GGA-PBEsol predicts that Au2ZnSnSTe3 [Cm] has a cell volume V (16 atoms) of 455.3 Å³. MACE-MPA-0 (machine-learned potential) gives the thallium indium fluoride TlInF₆ [R-3] a cell volume V (hexagonal axes, 24 atoms) of 406.1 Å³ and a volume per atom of 16.92 Å³. r²SCAN gives CaHfNbIr₂ intermetallic [I-4m2] a cell volume V of 212.3 Å³ and a number of formula units Z of 2. r²SCAN gives In2Ga3P2Sb3 [R3m] a cell volume V (hexagonal axes) of 829.8 Å³, a number of atoms in the cell of 30 and a volume per atom of 27.66 Å³. r²SCAN predicts that Mg4InGa [C2/m] has a cell volume V (12 atoms) of 254.2 Å³. PET-MAD-S 1.6 (machine-learned potential) predicts that TlSbF₈ [Amm2] has a cell volume V (Z = 2) of 275.4 Å³. r²SCAN gives the hafnium zirconium oxide HfZrO₄ [Pmma] a cell volume V (12 atoms) of 170.2 Å³. r²SCAN gives BaPt₅Au₇ intermetallic [Imm2] a cell volume V (Z = 2) of 485.2 Å³.